compound & space group & functional & net magnetic moment [μB/formula unit] \\
\hline
VNbRaN4 & I4mm & r2SCAN & 0.00 \\
Ga2Cu3Pd3 & Pmmm & r2SCAN & 0.00 \\
RhSbSe & P213 & HSE06 & 0.00 \\
kamiokite (Mo3Fe2O8) & - & r2SCAN & 0.11 \\